Q: What does r²SCAN give for Ga$_{3}$Pt$_{4}$MnSr$_{2}$ (P-4m2)?
A: The density of states at the Fermi level with spin-orbit coupling is 0.41 per eV per atom.

Task: estimate the r²SCAN result for Ti$_{2}$Ga$_{2}$O$_{7}$ (P2$_{1}$/c).
Answer: shortest Ti–O distance 1.75 Å and shortest Ga–O distance 1.83 Å

Task: estimate the r²SCAN result for CaMgZnGa (F-43m).
Answer: mean atoms-in-molecules (AIM) basin volume for Ca 13.7 Å3, mean atoms-in-molecules (AIM) basin volume for Mg 7.5 Å3, mean atoms-in-molecules (AIM) basin volume for Zn 27.9 Å3 and mean atoms-in-molecules (AIM) basin volume for Ga 33.1 Å3

Q: What does r²SCAN give for AlCu$_{3}$Ba$_{2}$Ge$_{4}$ (P-4m2)?
A: The real part ε$_{1}$ of the complex permittivity for 633 nm light is 4.0 and the optical dielectric constant (imaginary part, 633 nm) is 10.

Task: estimate the rev-vdW-DF2 result for RuCuAl4 (P4/nbm) (remark: doubtful: it includes the strain energy of another functional's geometry).
Answer: E$_{form}$ -0.28 eV/atom

Q: What does r²SCAN give for the (1 0 0) surface of In$_{2}$Rh$_{2}$Ca (P4/mbm) (outermost layer a half layer of Ca, subsurface RhIn)?
A: The vacuum work function is 2.68 eV.

Task: estimate the r²SCAN result for Co$_{12}$HoB$_{6}$ (R-3m).
Answer: DOS(E$_{F}$) 0.59 per eV per atom

Task: estimate the r²SCAN result for Al$_{3}$GaN$_{3}$P (Amm2) (1.5 GPa).
Answer: min. optical phonon freq. at Γ (imag. as negative) 116.3 1/cm

Q: What does r²SCAN give for PbFCl-type neodymium oxychloride?
A: The absolute value of the nuclear quadrupole coupling constant of chlorine is 0.705 MHz and the max. NQR freq. (Cl) is 0.352 MHz.

Q: What does r²SCAN give for Ir$_{2}$NiZr (P4/mmm)?
A: The reflectance (λ = 450 nm) is 61 %, the reflectance (λ = 550 nm) is 53 %, the reflectance (λ = 633 nm) is 53 % and the reflectance (λ = 650 nm) is 53 %.

Task: estimate the r²SCAN+rVV10 result for orthorhombic V$_{6}$Si$_{5}$(110) grown on CrB-type TaB(111).
Answer: W$_{sep}$ 4.78 J/m^2, shortest film–substrate distance 2.10 Å and contact potential V$_{c}$ 0.512 eV

Task: estimate the r²SCAN result for Pb$_{5}$S$_{2}$SeTe$_{2}$ (I4mm) ((110)-plane biaxial strain: +0.8%).
Answer: a-axis length 4.433 Å, c lattice constant 32.23 Å, density 7.521 g/cm3, mean nearest-neighbour (NN) spacing 2.937 Å, shortest bond length from Se to its first coordination sphere 2.860 Å and maximum first-shell Se–neighbour separation r$_{max}$ 3.151 Å

Task: estimate the r²SCAN result for SbBO$_{4}$ (I4$_{1}$/amd).
Answer: rms vibrational amplitude of antimony in the c direction at 298 K 0.045 Å, rms displacement of Sb perpendicular to c at 298 K 0.048 Å, rms vibrational amplitude of boron in the c direction at 298 K 0.052 Å, rms displacement of B perpendicular to c at 298 K 0.063 Å, rms vibrational amplitude of oxygen in the c direction at 298 K 0.054 Å and rms displacement of O perpendicular to c at 298 K 0.070 Å

Task: estimate the r²SCAN result for V7S8 (P-1).
Answer: average vibrational frequency of the vanadium atoms 205 1/cm and average vibrational frequency of the sulfur atoms 279 1/cm

Q: What does GGA-PBEsol give for Ga$_{2}$MgGe$_{2}$ (I4/mmm)?
A: The E$_{form}$ is 0.08 eV/atom.

Task: estimate the r²SCAN result for Ga$_{2}$Ni$_{7}$La$_{3}$ (R-3m).
Answer: plasma energy 2.63 eV, rms band velocity at the Fermi level 3.10 ×10⁵ m/s, ρ$_{0λ}$ product 23.7 ×10⁻¹⁶ Ω m², smallest principal plasma frequency 2.34 eV, Drude plasma energy (maximum over directions) 3.12 eV and electrical resistivity times electron mean free path (ρ·λ) for transport along the best axis 16.3 ×10⁻¹⁶ Ω m²